With HSE06, we obtain for α-cupric hypophosphite a highest Cu on-site moment magnitude within atom-centered spheres of 0.79 μ_B.

With HSE06, we obtain for SrCaVF6 in P-31c a highest V on-site moment magnitude within atom-centered spheres of 2.29 μ_B.

Calculations on Ba2Pb2YCu3O8 in P222_1 with HSE06 yield a highest Cu on-site moment magnitude within atom-centered spheres of 0.67 μ_B.

Calculations on BaSb(PO4)2 in P-3 with HSE06 yield a highest Sb on-site moment magnitude within atom-centered spheres of 0.19 μ_B.

With HSE06, we obtain for MnH2Cl6 in C2/c a highest Mn on-site moment magnitude within atom-centered spheres of 3.05 μ_B.

With HSE06, we obtain for Pb5Cu2(CO3)(SO4)3(OH)6 in Pmn2_1 a highest Cu on-site moment magnitude within atom-centered spheres of 0.77 μ_B.

With HSE06, we obtain for CsK2VF6 in P21/c a highest V on-site moment magnitude within atom-centered spheres of 1.55 μ_B.

Calculations on Na2SrPaF8 in I-4m2 with HSE06 yield a highest Pa on-site moment magnitude within atom-centered spheres of 0.83 μ_B.

Calculations on AlTa4Te6Se2 in Imm2 with HSE06 yield a highest Ta on-site moment magnitude within atom-centered spheres of 0.18 μ_B.

Calculations on Co2FeO4 (iron cobaltite) in Imma with HSE06 yield a highest Fe on-site moment magnitude within atom-centered spheres of 4.03 μ_B, a highest Co on-site moment magnitude within atom-centered spheres of 2.46 μ_B and a highest O on-site moment magnitude within atom-centered spheres of 0.16 μ_B.

Calculations on CrVO3 in P1 with HSE06 yield a highest Cr on-site moment magnitude within atom-centered spheres of 2.45 μ_B and a highest V on-site moment magnitude within atom-centered spheres of 1.50 μ_B.

Calculations on SrCaTc2O8 in I-4 with HSE06 yield a highest Tc on-site moment magnitude within atom-centered spheres of 0.43 μ_B.

Calculations on RbCu2F4 in I41/a with HSE06 yield a highest Cu on-site moment magnitude within atom-centered spheres of 0.42 μ_B.

Calculations on FeV(PO4)2F2 in P-1 with HSE06 yield a highest Fe on-site moment magnitude within atom-centered spheres of 4.09 μ_B.

Calculations on Na4AlV3O8 in C2/m with HSE06 yield a highest V on-site moment magnitude within atom-centered spheres of 1.54 μ_B.

Calculations on HfV3O9 in Cc with HSE06 yield a highest V on-site moment magnitude within atom-centered spheres of 0.64 μ_B.

Calculations on Na5MnO4 in Pmn2_1 with HSE06 yield a highest Mn on-site moment magnitude within atom-centered spheres of 3.17 μ_B.

With HSE06, we obtain for Ba2UNpO6 in P-1 a highest Np on-site moment magnitude within atom-centered spheres of 2.62 μ_B and a highest U on-site moment magnitude within atom-centered spheres of 1.66 μ_B.

With HSE06, we obtain for Mn2CrTi3(PO4)6 in R3 a highest Mn on-site moment magnitude within atom-centered spheres of 4.37 μ_B, a highest Cr on-site moment magnitude within atom-centered spheres of 2.43 μ_B and a highest Ti on-site moment magnitude within atom-centered spheres of 0.68 μ_B.

With HSE06, we obtain for Ra4GdMn3O12 in R-3m a highest Gd on-site moment magnitude within atom-centered spheres of 6.84 μ_B, a highest Mn on-site moment magnitude within atom-centered spheres of 2.56 μ_B and a highest O on-site moment magnitude within atom-centered spheres of 0.13 μ_B.

With HSE06, we obtain for CsBaMoF6 in Imma a highest Mo on-site moment magnitude within atom-centered spheres of 1.72 μ_B.

With HSE06, we obtain for Sc4NS in C2/m a highest Sc on-site moment magnitude within atom-centered spheres of 0.12 μ_B.

Calculations on CsF2 in I4/mmm with HSE06 yield a highest F on-site moment magnitude within atom-centered spheres of 0.48 μ_B.

Calculations on PbFe2Cl8 in C2/m with HSE06 yield a highest Fe on-site moment magnitude within atom-centered spheres of 3.91 μ_B and a highest Cl on-site moment magnitude within atom-centered spheres of 0.17 μ_B.